DFT results

Compound, Symmetry, Method, Remark, Result
YTa2Co9, R-3m, DFT-r2SCAN, -, ΔE_hull 58 meV per atom; E_coh 5.28 eV/atom; D(EF) 1.10 per eV per atom; bare Sommerfeld coefficient 31.2 mJ/(mol K²); theoretical density 10.33 g/cm^3; formation energy E_f calculated with spin–orbit coupling (SOC) -0.066 eV/atom
glassy Si13.1Sr9Ti8.3Al7.1O62.5, -, r²SCAN+rVV10, a learned potential made the glass, vibrational entropy (300 K) 2.12 k_B per atom; zero-point energy (ZPE) 84.5 meV per atom
U2RuC2, I4/mmm, DFT-r2SCAN, -, ΔE_hull 0.0 meV per atom; E_coh 6.82 eV/atom; D(EF) 0.43 per eV per atom; bare Sommerfeld coefficient 5.10 mJ/(mol K²); theoretical density 13.4 g/cm^3; formation energy E_f calculated with spin–orbit coupling (SOC) -0.417 eV/atom
Ba6RhPd, P-31c, DFT-r2SCAN, -, ΔE_hull 20 meV per atom; E_coh 2.99 eV/atom; D(EF) 0.66 per eV per atom; bare Sommerfeld coefficient 12.32 mJ/(mol K²); theoretical density 4.40 g/cm^3
cubic sodium yttrium nickel hydride NaYNiH6, #216, DFT-r2SCAN, -, ΔE_hull 51 meV per atom; E_coh 3.05 eV/atom; D(EF) 0.05 per eV per atom; bare Sommerfeld coefficient 0.99 mJ/(mol K²); theoretical density 3.70 g/cm^3
tetragonal Y-Ir-Cu-Ga compound Y2Ir4CuGa3, #115, DFT-r2SCAN, -, ΔE_hull 62 meV per atom; E_coh 5.60 eV/atom; D(EF) 0.41 per eV per atom; bare Sommerfeld coefficient 9.7 mJ/(mol K²); theoretical density 11.54 g/cm^3; formation energy E_f calculated with spin–orbit coupling (SOC) -0.672 eV/atom
tetragonal strontium nickel copper arsenide Sr2Ni3CuAs4, #115, DFT-r2SCAN, -, ΔE_hull 15 meV per atom; E_coh 3.98 eV/atom; D(EF) 0.44 per eV per atom; bare Sommerfeld coefficient 10.4 mJ/(mol K²); theoretical density 6.79 g/cm^3
monoclinic Rh-Ir-Pt compound Rh6Ir2Pt, #12, DFT-r2SCAN, -, ΔE_hull 3 meV per atom; E_coh 5.87 eV/atom; D(EF) 1.19 per eV per atom; bare Sommerfeld coefficient 25.29 mJ/(mol K²); theoretical density 15.79 g/cm^3; formation energy E_f calculated with spin–orbit coupling (SOC) -0.039 eV/atom